First-principles data

Mg2Sn2SiO8 (space group C2/m) by GGA-PBEsol => electron effective mass 0.32 m_e
K2H6SiO6 (space group R-3) by mBJ => electron effective mass 0.53 m_e
TiMn2S6 (space group P-3m1) by r2SCAN+rVV10 => electron effective mass 0.76 m_e
Cs2Pu3O14Te2 (space group P-1) by r²SCAN => electron effective mass 29.00 m_e
ordered Al0.625Ga0.375As0.75Sb0.25 (space group Cm) by GGA-PBEsol (remark: doubtful: the gap is so narrow that the bands may be inverted) => electron effective mass 0.08 m_e
ordered NaCl0.5I0.5 (space group I-42d) by r²SCAN => electron effective mass 0.40 m_e
Al2B4As3PSb2 (space group Cm) by r²SCAN (remark: doubtful) => electron effective mass 0.17 m_e
Cd4PbSe5 (space group Imm2) by r²SCAN => electron effective mass 0.65 m_e
C4H4O2 (space group P21), at 1.5 GPa by r2SCAN+D3(BJ) => electron effective mass 1.63 m_e
Al4In2P3As3 (space group P3m1) by DFT-LDA => electron effective mass 0.36 m_e
InO2H (space group P2_13) by r²SCAN => electron effective mass 0.24 m_e
WMg2O5 (space group Cmcm) by rMS-RPBEl => electron effective mass 1.33 m_e